Computed values

We ran CHGNet 0.3.0 (machine-learned potential) on AlB2-type MgB2 (P6/mmm) (+4.5% shear strain between [1-100] and [11-20]) and found that its lowest zone-centre optic mode frequency (negative when imaginary) is 222.1 1/cm.
We ran r²SCAN on CdNaCs2F6 (Fm-3m, No. 225) (under biaxial strain of +3.6% in the (001) plane, other dimensions fixed) and found that its lowest zone-centre optic mode frequency (negative when imaginary) is 61.62 1/cm.
We ran HSE on MgSe2 (R-3m, No. 166) ((0001) biaxial strain, ε = +2.4%) and found that its lowest zone-centre optic mode frequency (negative when imaginary) is 93.20 1/cm.
When ordered KNa0.5Li0.5S0.5Se0.5 (Pmm2, No. 25) ((100) biaxial strain, ε = +1%) is calculated with r²SCAN, the lowest zone-centre optic mode frequency (negative when imaginary) is 70.66 1/cm, the relative permittivity ε_r (electronic contribution, averaged over directions) is 3.453 and the static refractive index n(0) averaged over directions is 1.858.
When MoPt2-type Pt2V ((001) biaxial strain, ε = +2%) is calculated with MEAM (force field), the lowest zone-centre optic mode frequency (negative when imaginary) is 123.5 1/cm.
When SnZrHfS6 (R3, No. 146) (at a pressure of 2 GPa) is calculated with HSE06+D3(BJ), the lowest zone-centre optic mode frequency (negative when imaginary) is 55.26 1/cm.
We ran GGA-PBEsol on Ga3AuSr2 (P-6m2, No. 187) and found that its lowest zone-centre optic mode frequency (negative when imaginary) is 58.34 1/cm, its phonon resistivity ρ_ph perpendicular to c at room temperature is 37.18 μΩ-cm, its phonon resistivity ρ_ph parallel to c at room temperature is 41.23 μΩ-cm, its electron-phonon coupling constant λ is 0.618 and its mean free path l_e of conduction electrons at room temperature is 4.122 nm.
When YLiBr4 (C2/m, No. 12) is calculated with PET-MAD-S 1.6+D3(BJ) (machine-learned potential), the lowest zone-centre optic mode frequency (negative when imaginary) is 58.56 1/cm.
When Ge6SiC (P3m1) (+1.5% biaxial strain in the (0001) plane) is calculated with PET-OMAD-S (machine-learned potential), the lowest zone-centre optic mode frequency (negative when imaginary) is 48.41 1/cm.
When AuPtIrTi (Pmmm, No. 47) is calculated with PET-OMat-S (machine-learned potential), the lowest zone-centre optic mode frequency (negative when imaginary) is 90.59 1/cm.
When Ta2WCo (Fm-3m) is calculated with HSE, the lowest zone-centre optic mode frequency (negative when imaginary) is 147.0 1/cm.
When GeSnSTe (C2/m) is calculated with r²SCAN, the lowest zone-centre optic mode frequency (negative when imaginary) is -105.7 1/cm.
We ran GGA-PBEsol on RuMo2Ti (Immm, No. 71) and found that its lowest zone-centre optic mode frequency (negative when imaginary) is 164.7 1/cm, its electron-phonon coupling constant λ is 0.434 and its mean free path l_e of conduction electrons at room temperature is 8.529 nm.
When Sr2AlNbO6 (Fm-3m) is calculated with GGA-PBEsol (remark: doubtful: two programs disagree under PBEsol), the lowest zone-centre optic mode frequency (negative when imaginary) is -47.83 1/cm.
When ordered Hg0.2Cd0.8Se0.2Te0.8 (R3m, No. 160) ((0001) biaxial strain, ε = +0.75%) is calculated with GGA-PBEsol, the lowest zone-centre optic mode frequency (negative when imaginary) is 18.31 1/cm.
When Ga4P3As (R3m) is calculated with r²SCAN, the lowest zone-centre optic mode frequency (negative when imaginary) is 60.40 1/cm, the mean κ_lat (T = 300 K) is 45.41 W/m·K, the κ_lat ⊥ c at room temperature is 50.42 W/m·K and the average lattice thermal conductivity of the isotopically pure crystal at room temperature is 47.38 W/m·K.
When ordered Cd0.6Zn0.4Se0.6S0.2Te0.2 (Cm, No. 8) (ε_[010] = +1%, uniaxial) is calculated with CHGNet 0.3.0+D3(BJ) (machine-learned potential), the lowest zone-centre optic mode frequency (negative when imaginary) is 24.65 1/cm.
When VP (I41md) is calculated with r²SCAN, the lowest zone-centre optic mode frequency (negative when imaginary) is 230.2 1/cm.
We ran HSE on ZnCs2Cl2Br2 (I4/mmm, No. 139) and found that its lowest zone-centre optic mode frequency (negative when imaginary) is -94.13 1/cm.
We ran GGA-PBEsol on CuIr (R-3m, No. 166) and found that its lowest zone-centre optic mode frequency (negative when imaginary) is 133.7 1/cm.
We ran DFT-LDA on Ca2MgNAs (P4/mmm) and found that its lowest zone-centre optic mode frequency (negative when imaginary) is 55.27 1/cm.
When AlNiPdBa (R3m, No. 160) is calculated with MACE-MPA-0 (machine-learned potential), the lowest zone-centre optic mode frequency (negative when imaginary) is 51.68 1/cm.
When SrPbTi2O6 (Pmm2) is calculated with MACE-MPA-0 (machine-learned potential), the lowest zone-centre optic mode frequency (negative when imaginary) is 67.33 1/cm.
When Ir2BaO6 (P-31m, No. 162) is calculated with MACE-MPA-0 (machine-learned potential), the lowest zone-centre optic mode frequency (negative when imaginary) is 76.33 1/cm.
We ran r2SCAN+D3(BJ)-ATM on ScAg2F5 (Immm, No. 71) and found that its lowest zone-centre optic mode frequency (negative when imaginary) is 72.79 1/cm, its relative permittivity ε_r (electronic contribution, averaged over directions) is 2.837 and its static refractive index n(0) averaged over directions is 1.684.
We ran optB88-vdW on Cu2TeI6 (R-3, No. 148) and found that its lowest zone-centre optic mode frequency (negative when imaginary) is 33.34 1/cm.
When NaVOCl4 (C2) (on the lattice of NaTaOCl4) is calculated with HSE06+D3(BJ), the lowest zone-centre optic mode frequency (negative when imaginary) is -27.86 1/cm.
We ran MACE-MPA-0 (machine-learned potential) on Ga2Ag3Ca (Cmmm, No. 65) (under biaxial strain of +2% in the (001) plane, other dimensions fixed) and found that its lowest zone-centre optic mode frequency (negative when imaginary) is 29.77 1/cm.
When AuTa (P4/nmm, No. 129) (ε_[100] = +2.4%, uniaxial) is calculated with GGA-PBEsol, the lowest zone-centre optic mode frequency (negative when imaginary) is 44.61 1/cm.
We ran GAM on Ir4NiAu (P4/mmm) and found that its lowest zone-centre optic mode frequency (negative when imaginary) is 56.44 1/cm.
When Ba2CaZn3O3S3 (R3) (-4.5% biaxial strain in the (0001) plane) is calculated with r²SCAN, the lowest zone-centre optic mode frequency (negative when imaginary) is 58.95 1/cm, the relative permittivity ε_r (electronic contribution, averaged over directions) is 4.629, the static refractive index n(0) averaged over directions is 2.151 and the Δn (n_e − n_o) is -0.154.
When SrAuAs (P-6m2) is calculated with PET-MAD-S 1.6 (machine-learned potential), the lowest zone-centre optic mode frequency (negative when imaginary) is 41.34 1/cm.